Calculated properties

At the revTPSS level, trigonal ZrNb$_2$C$_3$ (P-3m1) shows a cell volume V of 70.14 Å³ and a number of formula units Z of 1.
According to BLYP, Be4Se3S (P-43m) has a unit-cell volume (8 atoms) of 137.8 Å³.
At the SOGGA11 level, orthorhombic Nb$_6$Mo$_5$Pt (Immm) shows a unit-cell volume (24 atoms) of 395.1 Å³.
According to r²SCANh, monoclinic NiGe(OH)$_6$ (P2$_1$) has a unit cell volume (Z = 2) of 199.6 Å³.
According to r²SCAN, BaPd2As2 (I4/mmm) has a volume of the conventional unit cell (20 atoms) of 444.8 Å³ and a volume per atom of 22.24 Å³.
At the r²SCAN level, monoclinic ZrNbN$_2$ (C2/m) shows a volume of the conventional unit cell of 181.1 Å³, a number of atoms in the cell of 16 and a volume per atom of 11.32 Å³.
According to PBEsol, ZrNF (F-43m) has a volume of the conventional unit cell (Z = 4) of 136.6 Å³.
According to HSE06, tetragonal Ti$_4$WCo$_3$ (P4/mmm) has a volume of the unit cell of 108.8 Å³, a number of atoms in the cell of 8 and a volume per atom of 13.60 Å³.
At the PET-OMAD-S (machine-learned potential) level, α-PbO2-type SnO$_2$ (Pbcn) shows a unit cell volume (Z = 4) of 143.1 Å³.
According to HSE12+SOC, monoclinic MgYCuP$_2$ (Cm) has a conventional cell volume of 189.7 Å³, a number of atoms in the cell of 10 and a volume per atom of 18.97 Å³.
According to HSEsol, Cs3Sb2Br9 (P-3m1) has a unit cell volume of 519.7 Å³ and a number of formula units Z of 1.
At the r²SCAN+U level, Rb2KVF6 (Fm-3m) shows a cell volume V (Z = 4) of 699.2 Å³.
According to r²SCAN, tetragonal MgGa$_2$ (I4/mmm) has a volume of the unit cell (Z = 2) of 110.3 Å³ and a volume per atom of 18.38 Å³.
At the BEEF-vdW level, InAl4PSb4 (I-4) shows a unit cell volume of 585.7 Å³ and a number of atoms in the cell of 20.
According to PET-MAD-S 1.6 (machine-learned potential), tetragonal ordered Sn$_{0.5}$Ge$_{1.5}$Pb (I-4m2) has a unit cell volume of 374.1 Å³, a number of atoms in the cell of 12 and a volume per atom of 31.17 Å³.
According to PBE, 3C-Ag has a unit cell volume (4 atoms) of 71.31 Å³.
At the PBEsol level, triclinic Zn$_4$Si$_3$GeO$_{12}$ (P-1) shows a cell volume V of 171.5 Å³ and a number of formula units Z of 1.
According to HSE06, tetragonal Nb$_2$Pb (I4/mmm) has a unit cell volume (Z = 2) of 117.4 Å³.
At the PBEsol level, perovskite CaPdH$_3$ shows a conventional cell volume of 49.69 Å³, a number of formula units Z of 1 and a volume per atom of 9.938 Å³.
At the PET-MAD-S 1.6 (machine-learned potential) level, tetragonal Li$_2$Au (I4/mcm) shows a unit-cell volume of 211.6 Å³ and a number of atoms in the cell of 12.
According to HSE06, orthorhombic HgPb$_3$S$_3$Se (Pmmm) has a volume of the conventional unit cell of 206.7 Å³ and a number of atoms in the cell of 8.
At the r²SCAN level, tetragonal ordered HgS$_{0.75}$Se$_{0.25}$ (I4/mmm) shows a unit cell volume (16 atoms) of 347.0 Å³.
According to PBEsol, trigonal ordered Si$_{0.5}$Ge$_{0.5}$ (P3m1) has a unit cell volume of 171.3 Å³ and a number of atoms in the cell of 8.
At the PBE+D3(BJ) level, trigonal WSSe (P-3m1) shows a volume of the unit cell of 111.7 Å³ and a number of atoms in the cell of 6.